DFT results

Task: estimate the DFT (LDA) result for B1 cadmium oxide.
Answer: volume of the conventional unit cell (Z = 4) 100.5 Å³

Q: What does DFT-r2SCAN give for LiGdCu2Sb2 [P3m1]?
A: The volume of the conventional unit cell is 120.4 Å³ and the number of atoms in the cell is 6.

Task: estimate the DFT-PBEsol result for Ge2HfN4 [Pm].
Answer: unit cell volume (14 atoms) 190.4 Å³

Q: What does GFN1-xTB (tight binding) give for B₆N₅As [R32]?
A: The unit cell volume (hexagonal axes) is 366.2 Å³ and the number of atoms in the cell is 36.

Q: What does DFT-r2SCAN give for Al₂PSb [P3m1]?
A: The cell volume is 98.90 Å³ and the number of formula units Z is 1.

Q: What does DFT-PBEsol give for Ti₂HfIr₂CoAlGa [I2₁2₁2₁]?
A: The unit-cell volume is 468.7 Å³ and the number of formula units Z is 4.

Task: estimate the DFT-r2SCAN result for Ag₃In₂Ga₅ [C2/c].
Answer: cell volume V 784.0 Å³ and number of atoms in the cell 40

Task: estimate the r²SCAN+U result for GaMo₂O₆ [Pc].
Answer: unit cell volume 196.2 Å³, number of atoms in the cell 18 and volume per atom 10.90 Å³

Task: estimate the HSE03 result for K₅LiSb₂ [R3̄m].
Answer: unit cell volume (hexagonal axes) 919.4 Å³ and number of formula units Z 3

Task: estimate the GFN1-xTB (tight binding) result for WSSe [P-6m2] (remark: doubtful: it relaxed to a cell whose proportions differ from the given one's by over 8%).
Answer: volume of the conventional unit cell (Z = 2) 106.6 Å³

Q: What does BLYP give for dicalcium nitride (Ca₂N) [R3̄m]?
A: The unit cell volume (hexagonal axes) is 221.7 Å³ and the number of atoms in the cell is 9.

Q: What does DFT-r2SCAN give for TiNb₂TaO₈ [Pm]?
A: The cell volume is 138.3 Å³, the number of atoms in the cell is 12 and the volume per atom is 11.52 Å³.

Q: What does DFT-r2SCAN give for Tl2SnSeS2 [C2/m]?
A: The unit-cell volume (Z = 4) is 702.5 Å³.

Q: What does DFT-PBEsol give for Fe8H3 [Pbam]?
A: The conventional cell volume is 171.4 Å³, the number of atoms in the cell is 22 and the volume per atom is 7.790 Å³.

Task: estimate the GFN1-xTB (tight binding) result for Ti₄ZrV₃C₄ [R3m] (remark: doubtful: it relaxed to a cell whose proportions differ from the given one's by over 8%).
Answer: unit cell volume (hexagonal axes, 36 atoms) 419.7 Å³ and volume per atom 11.66 Å³

Task: estimate the DFT (LDA) result for CdHg4Se2Te3 [R3m].
Answer: unit cell volume (hexagonal axes) 942.0 Å³ and number of atoms in the cell 30